Simulation summary

According to r2SCAN+U, Cu2ScCrO4 (space group P-3m1) has an electrons per atom (filled shells, O 2p) of 5.1 and a band centre from the valence band top (filled shells, O 2p) of -4.54 eV.
At the DFT (r2SCAN) level, Sr7Au3 (space group P63mc) shows a formation energy of -0.54 eV per atom.
According to r2SCAN + SOC, Mn2Fe(CN)6 (space group P-31m) has a magnetic anisotropy constant of 0.10 MJ/m³ and a magnetic anisotropy energy of 0.064 meV per magnetic atom.
According to DFT (r2SCAN), MgSeO4 (space group Cmce) (T = 300 K) has a frequency below which heat is carried in 100 nm grains (50%) of 77 cm-1 and a frequency below which heat is carried in 100 nm grains (90%) of 303 cm-1.